Computed values

DFT-r2SCAN run on MnNi2Al5 (I4/mmm) finished: permittivity at 633 nm (ε1) = -3.0, permittivity at 633 nm (ε2) = 25
DFT-r2SCAN run on Ba3Zn5 (P63/mmc, #194) finished: permittivity at 633 nm (ε1) = -7.3, permittivity at 633 nm (ε2) = 10
DFT-r2SCAN run on YRhPd4 (Cmmm, #65) finished: permittivity at 633 nm (ε1) = -9.9, permittivity at 633 nm (ε2) = 20
DFT-r2SCAN run on Ir2Pt (P-3m1, #164) finished: permittivity at 633 nm (ε1) = -27, permittivity at 633 nm (ε2) = 28
r2SCAN+rVV10 run on BaSn2As2 (R-3m, #166) finished: permittivity at 633 nm (ε1) = 20, permittivity at 633 nm (ε2) = 15
DFT-r2SCAN run on Pt6Cu2Al (P42/mnm) finished: permittivity at 633 nm (ε1) = -14, permittivity at 633 nm (ε2) = 23
r2SCAN+rVV10 run on Sc5BiSb4 (Immm) finished: permittivity at 633 nm (ε1) = 8.2, permittivity at 633 nm (ε2) = 16
DFT-r2SCAN run on La3RhGa3Sn2 (P-62m) finished: permittivity at 633 nm (ε1) = 3.0, permittivity at 633 nm (ε2) = 24
DFT-r2SCAN run on Ba2AgIn3Al4 (P-4m2) finished: permittivity at 633 nm (ε1) = 0.01, permittivity at 633 nm (ε2) = 30
DFT-r2SCAN run on Mg5In4Sn (P4/mmm, #123) finished: permittivity at 633 nm (ε1) = -28, permittivity at 633 nm (ε2) = 39
DFT-r2SCAN run on Sc3Ru2Ga4 (C2/m, #12) finished: permittivity at 633 nm (ε1) = 2.9, permittivity at 633 nm (ε2) = 24
DFT-r2SCAN run on ScPd6In (P4/mmm, #123) finished: permittivity at 633 nm (ε1) = 8.1, permittivity at 633 nm (ε2) = 28